| Formula | Space group | Theory | Result |
|---|---|---|---|
| orthorhombic Ca2Pd4Si3 | No. 64 | r2SCAN meta-GGA | formation energy relative to the convex hull 74 meV atom⁻¹; E_coh 4.60 eV atom⁻¹; density of states at the Fermi level 0.43 per eV per atom; unenhanced Sommerfeld coefficient γ 9.18 mJ/(mol K²); mass density 6.42 g/cm^3 |
| tetragonal CuAg4In | No. 123 | r2SCAN meta-GGA | formation energy relative to the convex hull 82 meV atom⁻¹; E_coh 2.92 eV atom⁻¹; density of states at the Fermi level 0.29 per eV per atom; unenhanced Sommerfeld coefficient γ 4.08 mJ/(mol K²); mass density 9.80 g/cm^3 |
| tetragonal Sr8AlRh3O16 | No. 121 | r2SCAN meta-GGA | formation energy relative to the convex hull 0.0 meV atom⁻¹; E_coh 5.27 eV atom⁻¹; density of states at the Fermi level 0.38 per eV per atom; unenhanced Sommerfeld coefficient γ 25.2 mJ/(mol K²); mass density 5.71 g/cm^3 |
| tetragonal ScNi2Ga2 | No. 139 | r2SCAN meta-GGA | formation energy relative to the convex hull 84 meV atom⁻¹; E_coh 4.33 eV atom⁻¹; density of states at the Fermi level 0.62 per eV per atom; unenhanced Sommerfeld coefficient γ 7.30 mJ/(mol K²); mass density 6.76 g/cm^3 |
| monoclinic La4CTe | No. 15 | r2SCAN meta-GGA | formation energy relative to the convex hull 66 meV atom⁻¹; E_coh 4.93 eV atom⁻¹; density of states at the Fermi level 0.71 per eV per atom; unenhanced Sommerfeld coefficient γ 9.96 mJ/(mol K²); mass density 6.17 g/cm^3; ΔE_f with SOC -0.655 eV atom⁻¹ |
| RuRhGaSi | F-43m | r2SCAN meta-GGA | formation energy relative to the convex hull 88 meV atom⁻¹; E_coh 5.42 eV atom⁻¹; density of states at the Fermi level 0.28 per eV per atom; unenhanced Sommerfeld coefficient γ 2.68 mJ/(mol K²); mass density 9.66 g/cm^3 |
| orthorhombic FeCo4Zn | No. 65 | r2SCAN meta-GGA | formation energy relative to the convex hull 41 meV atom⁻¹; E_coh 4.23 eV atom⁻¹; density of states at the Fermi level 0.70 per eV per atom; unenhanced Sommerfeld coefficient γ 9.90 mJ/(mol K²); mass density 8.68 g/cm^3 |
| tetragonal SrRhIrP2 | No. 119 | r2SCAN meta-GGA | formation energy relative to the convex hull 71 meV atom⁻¹; E_coh 5.23 eV atom⁻¹; density of states at the Fermi level 0.39 per eV per atom; unenhanced Sommerfeld coefficient γ 4.60 mJ/(mol K²); mass density 7.95 g/cm^3; ΔE_f with SOC -0.990 eV atom⁻¹ |
| SrCaIr4 | F-43m | r2SCAN meta-GGA | formation energy relative to the convex hull 48 meV atom⁻¹; E_coh 5.81 eV atom⁻¹; density of states at the Fermi level 0.61 per eV per atom; unenhanced Sommerfeld coefficient γ 8.70 mJ/(mol K²); mass density 13.47 g/cm^3; ΔE_f with SOC -0.421 eV atom⁻¹ |
| cubic Sr2ScSnO6 | No. 225 | r2SCAN meta-GGA | formation energy relative to the convex hull 78 meV atom⁻¹; E_coh 5.55 eV atom⁻¹; density of states at the Fermi level 0.43 per eV per atom; unenhanced Sommerfeld coefficient γ 10.2 mJ/(mol K²); mass density 5.30 g/cm^3; ΔE_f with SOC -2.752 eV atom⁻¹ |
| Li4Ba2InBi3 | P-4m2 | r2SCAN+rVV10 | formation energy relative to the convex hull 59 meV atom⁻¹; E_coh 2.88 eV atom⁻¹; density of states at the Fermi level 0.35 per eV per atom; unenhanced Sommerfeld coefficient γ 8.3 mJ/(mol K²); mass density 6.25 g/cm^3; ΔE_f with SOC -0.765 eV atom⁻¹ |
| tetragonal AuGe5Se4 | No. 139 | r2SCAN meta-GGA | formation energy relative to the convex hull 125 meV atom⁻¹; E_coh 3.36 eV atom⁻¹; density of states at the Fermi level 0.20 per eV per atom; unenhanced Sommerfeld coefficient γ 4.8 mJ/(mol K²); mass density 6.83 g/cm^3; ΔE_f with SOC -0.065 eV atom⁻¹ |
| cubic ZnGaBi | No. 216 | r2SCAN meta-GGA | formation energy relative to the convex hull 153 meV atom⁻¹; E_coh 2.06 eV atom⁻¹; density of states at the Fermi level 0.05 per eV per atom; unenhanced Sommerfeld coefficient γ 0.36 mJ/(mol K²); mass density 7.89 g/cm^3; ΔE_f with SOC 0.159 eV atom⁻¹ |
| Ca2Rh | C2/m | r2SCAN meta-GGA | formation energy relative to the convex hull 35 meV atom⁻¹; E_coh 3.51 eV atom⁻¹; density of states at the Fermi level 0.48 per eV per atom; unenhanced Sommerfeld coefficient γ 3.36 mJ/(mol K²); mass density 3.79 g/cm^3 |
| monoclinic Fe10Si | No. 12 | r2SCAN meta-GGA | formation energy relative to the convex hull 0.0 meV atom⁻¹; E_coh 4.76 eV atom⁻¹; density of states at the Fermi level 0.46 per eV per atom; unenhanced Sommerfeld coefficient γ 12.1 mJ/(mol K²); mass density 7.67 g/cm^3 |
| orthorhombic Nb14WIr | No. 65 | r2SCAN meta-GGA | formation energy relative to the convex hull 13 meV atom⁻¹; E_coh 6.69 eV atom⁻¹; density of states at the Fermi level 0.96 per eV per atom; unenhanced Sommerfeld coefficient γ 36.2 mJ/(mol K²); mass density 9.93 g/cm^3; ΔE_f with SOC -0.119 eV atom⁻¹ |